DFT results

Within HSE06 with spin–orbit coupling, Pt5PbSi (P4/mmm) is found to have a thermopower S (undoped, a direction, 300 K) of 12 μV K⁻¹, a thermopower S (undoped, a direction, 600 K) of 22 μV K⁻¹, a thermopower S (undoped, a direction, 900 K) of 26 μV K⁻¹, an intrinsic Seebeck coefficient along the c axis at 300 K of -13 μV K⁻¹, an intrinsic Seebeck coefficient along the c axis at 600 K of -23 μV K⁻¹ and an intrinsic Seebeck coefficient along the c axis at 900 K of -32 μV K⁻¹. a (110)-oriented Cr3 N1 Sn1 surface (P4̄m2, no. 115) (CrSnN termination above 2 Cr) was studied in r2SCAN, where its work function equals 4.45 eV. Within PBEsol, Ag1 Al2 La1 Pd1 Pt1 (P2/c, no. 13) (m/n superlattice, m = 2, n = 2) is found to have a DOS near E_F (about ±0.4 eV) of 0.524 states/eV per atom. Within r²SCAN+U, Ba2 La1 O6 W1 (P2₁/c, no. 14) is found to have a Ba 5p orbital occupancy per atom of 5.9, a barycentre of the filled part of the Ba 5p band referenced to the valence band edge E_v of -13.13 eV, a La 5d orbital occupancy per atom of 1.3, a barycentre of the filled part of the La 5d band referenced to the valence band edge E_v of -4.42 eV, a La 4f orbital occupancy per atom of 0.3 and a barycentre of the filled part of the La 4f band referenced to the valence band edge E_v of -3.50 eV.